Si2SeS (space group P21/m) was studied in HSE06 with spin-orbit coupling, where its Eg(HSE06) − Eg(HSE06+SOC) equals 0.00 eV.